Computed values

## orthorhombic Cr1 Ni5 Pt6 (space group Immm)
DFT (r2SCAN) results
energy above the convex hull: 10 meV per atom
energy of cohesion: 5.25 eV per atom
electronic DOS g(E_F): 1.02 per eV per atom
bare Sommerfeld coefficient: 28.9 mJ/(mol K²)
crystal density: 15.77 g/cm³
SOC-corrected formation energy: -0.177 eV per atom

## orthorhombic Cu3 O5 Sr2 (space group Cmmm)
DFT (r2SCAN) results
ρ(300 K): 5.55 g/cm³
static-lattice bulk modulus: 103 GPa
K(T = 0 K): 100 GPa
K(T = 300 K): 98 GPa
isobaric heat capacity at 300 K: 214 J/(mol K)
mass-specific heat capacity at 300 K: 0.480 J/g·K